First-principles data

HfTiC2 in R-3m by PET-MAD, by thermodynamic integration → melting temperature from a universal interatomic potential 3285 K, uMLIP-predicted latent heat of melting 272.4 kJ/mol, ΔV_fus/V from a universal MLIP 12.8 %